Calculated properties

1. NaRbTe3Zr (#15): r2SCAN+rVV10 formation enthalpy -1.13 eV atom⁻¹
2. D024 Pd3Ti (#194): r2SCAN meta-GGA highest phonon frequency ω_max 239 cm-1, centroid of the phonon DOS 156 cm-1, Debye temperature ΘD based on the mean phonon frequency ⟨ω⟩ 299 K, largest phonon DOS gap 0 cm-1, zero-point energy 29.0 meV/atom, constant-volume specific heat capacity at 298 K 0.258 J/g·K
3. Br6K2NaNp (#14): r2SCAN+U energy above hull (E_hull) 21 meV/atom, density 3.95 g/cm^3
4. AsC2GaNb4 (#187): r2SCAN meta-GGA Re(ε) at 633 nm 4.3, imaginary part of the dielectric function at 633 nm 21
5. CuO3RaSr (#12): r2SCAN meta-GGA magnitude of ms(Cu) with SOC 0.43 μ_B
6. cubic double perovskite O6ScSr2Ta: r2SCAN meta-GGA single-crystal elastic constant C11 338 GPa, single-crystal elastic constant C12 84.5 GPa, single-crystal elastic constant C44 91.3 GPa
7. F2FeNbNiO4 (#6): r2SCAN+U O 2p electron count per atom (filled states) 5.0, occupied O 2p band center relative to the valence band maximum -2.73 eV, F 2p electron count per atom (filled states) 5.7, occupied F 2p band center relative to the valence band maximum -4.11 eV
8. SrCl2·H2O (#62): r2SCAN meta-GGA nearest-neighbour bond length d(O–H) 0.97 Å, nearest-neighbour bond length d(H–Cl) 2.34 Å, nearest-neighbour bond length d(Sr–O) 2.64 Å
9. ErPt2Si2 (#129): r2SCAN meta-GGA unscreened intraband plasma energy 5.12 eV, smallest eigenvalue of the unscreened plasma frequency tensor 4.21 eV, energy of the lowest-lying plasmon 18.87 eV, −ε1/ε2 at 633 nm 0.19, solar energy absorption of an opaque layer 44 %, luminous transmittance of a 10 nm thick film 40 %
10. In6Se7 (#11), N_Se, site 2e at 0.16 0.25 0.49, in the growth that favours it most: r2SCAN+rVV10 with HSE06 band edges formation energy in the +1 charge state with the Fermi level at the valence band maximum 2.82 eV, formation energy in the 0 charge state with the Fermi level at the valence band maximum 2.76 eV, formation energy in the -1 charge state with the Fermi level at the valence band maximum 2.77 eV
11. C14H19NO4 (P-1): r2SCAN+rVV10 shifted to the HSE06 gap static refractive index n(0) 1.70, high-frequency dielectric constant ε∞ 2.90, RI at 589 nm 1.74, Δn (long-wavelength limit) 0.231, birefringence at 589 nm 0.270, Vd 28
12. Heusler Co2MnGa (Fm-3m), +2.4% biaxial strain in the (001) plane: DFT (PBEsol) cell volume per atom 11.4 A^3/atom
13. LiO8W2Y (#13): HSE06 hybrid DFT calculated band gap 5.12 eV
14. ordered Cr2Al0.5Ga0.5 (#123), 1 + 1 superlattice: DFT (PBEsol) (remark: doubtful) cell volume per atom 12.2 A^3/atom
15. Co6TiW (#65): r2SCAN meta-GGA DOS at the Fermi level 0.52 per eV per atom
16. NaInW2O8 (P2/c), at 600 K: r2SCAN meta-GGA phonon frequency at which cumulative κ_lat reaches 50% of the total 54 cm-1, phonon frequency at which cumulative κ_lat reaches 90% of the total 294 cm-1